Simulation summary

## HCC–Si–O–Si–H dimer structure strained by −1%
VASP (PBE, half hole) results
shift in 2p binding energy of the Si atom on the left: 1.34 eV
Si 2p chemical shift for the right-hand atom: 0.95 eV

## Hg9O (R-3m, #166), wavelength: 633, thickness: 10
r2SCAN results
CIE b*: -10
chroma C*: 11
fraction of incident solar radiation absorbed by a flat surface: 40 %
light transmittance τv of a layer of thickness 10 nm under daylight illumination: 36 %
energy width of the hyperbolic regime: 0.00 eV
absolute reflectance anisotropy between polarizations at 633 nm: 52 points

## TiNbCu2 (Pmmm, #47)
r2SCAN results
ΔEf: 0.0 eV/atom

## SrCrO2 (P4/mmm, #123)
r2SCAN linear response, mean field results
mean-field Néel temperature T_N from linear-response theory: 886 K